Calculated properties

compound & symmetry & method & result \\
\hline
PdRu$_3$Sc$_4$ & I4$_1$/amd & GAM & cell volume (32 atoms) 551.8 Å³ \\
Mg2AgAlTe4 & I-42m & DFT-HSE06 & cell volume 515.9 Å³; number of atoms in the cell 16 \\
NiCo$_4$Rh$_3$ & Pm & MACE-MPA-0 (machine-learned potential) & cell volume (Z = 1) 99.70 Å³ \\
ordered GaP$_{0.25}$As$_{0.5}$Sb$_{0.25}$ & P3m1 & MACE-MPA-0+D3(BJ) (machine-learned potential) & cell volume 189.3 Å³; number of atoms in the cell 8 \\
clausthalite (lead(II) selenide) & - & DFT-r2SCAN & cell volume 235.8 Å³; number of formula units Z 4 \\
Pt$_3$PdK$_2$S$_6$ & R$\bar{3}$m & optB86b-vdW & cell volume (hexagonal axes, 36 atoms) 815.0 Å³; volume per atom 22.64 Å³ \\
MnTi$_4$ & I4/m & r2SCAN+rVV10 & cell volume 154.6 Å³; number of formula units Z 2 \\
cubic zirconium dioxide & Fm$\bar{3}$m & WC & cell volume (12 atoms) 129.2 Å³; volume per atom 10.77 Å³ \\
Sc2Be24C9N6 & P-31m & DFT-r2SCAN & cell volume (Z = 1) 299.7 Å³ \\
Sr2NdBiO6 & P21/c & DFT-r2SCAN & cell volume (Z = 2) 311.8 Å³ \\
Hf2ZrNi9 & R-3m & DFT-r2SCAN & cell volume (hexagonal axes) 455.8 Å³; number of formula units Z 3 \\
AlNi$_8$Sc$_3$ & R3m & DFT-r2SCAN & cell volume (hexagonal axes, 36 atoms) 467.6 Å³; volume per atom 12.99 Å³ \\
Ti$_2$ScN$_2$ & Immm & DFT-r2SCAN & cell volume 123.3 Å³; number of atoms in the cell 10 \\
ordered Hg$_{0.2}$Zn$_{0.8}$S & I$\bar{4}$m2 & PET-MAD-S 1.6+D3(BJ) (machine-learned potential) & cell volume 408.6 Å³; number of atoms in the cell 20 \\
2-manganese tetraphosphide & - & DFT-PBEsol & cell volume (10 atoms) 141.7 Å³ \\
cubic barium tin oxide & - & DFT-HSE06 & cell volume 70.01 Å³; number of atoms in the cell 5; volume per atom 14.00 Å³ \\
1T-palladium diselenide & P$\bar{3}$m1 & vdW-DF2 & cell volume (Z = 1) 70.93 Å³; volume per atom 23.64 Å³ \\
O1-nickel dioxide & - & r2SCAN+U+rVV10 & cell volume (3 atoms) 28.89 Å³; volume per atom 9.630 Å³ \\
ScZrRh & Cmcm & DFT-r2SCAN & cell volume 227.9 Å³; number of atoms in the cell 12 \\
ZnCu$_2$Rh$_2$ & R$\bar{3}$m & PET-OMat-S (machine-learned potential) & cell volume (hexagonal axes) 199.7 Å³; number of atoms in the cell 15 \\
CaZnOS & P63mc & DFT (LDA) & cell volume 131.2 Å³; number of formula units Z 2 \\
Pd$_3$Gd & Pm$\bar{3}$m & RPBE & cell volume 73.72 Å³; number of atoms in the cell 4; volume per atom 18.43 Å³ \\
Y2Cu2Sn & Cmmm & DFT-PBEsol & cell volume 205.2 Å³; number of atoms in the cell 10 \\
kesterite CZGS & I$\bar{4}$ & BEEF-vdW & cell volume (16 atoms) 312.6 Å³; volume per atom 19.54 Å³ \\